Calculated properties

EAM (force field) run on CsCl-type AlCo finished: volume of the conventional unit cell (Z = 1) = 26.15 Å³, volume per atom = 13.08 Å³
r²SCAN run on LiWIn26P26 (Cm) finished: unit cell volume (108 atoms) = 2752 Å³
GGA-PBEsol run on HfSnO₄ (P2₁/c) finished: cell volume (Z = 2) = 147.7 Å³
r²SCAN run on Cu₂ZnSiSeS₃ (Cm) finished: unit cell volume = 298.2 Å³, number of atoms in the cell = 16
r²SCAN run on BaDyCuTe₃ (Cmcm) finished: conventional cell volume (Z = 4) = 754.6 Å³
r²SCAN run on Li₃MgNpO₆ (C2) finished: unit cell volume = 231.0 Å³, number of formula units Z = 2
GGA-PBE run on zirconium(IV) chloride (P2/c) finished: unit cell volume (Z = 2) = 358.0 Å³, volume per atom = 35.80 Å³
r²SCAN run on Sr2MgCu (Amm2) finished: unit cell volume = 271.0 Å³, number of formula units Z = 2, volume per atom = 33.88 Å³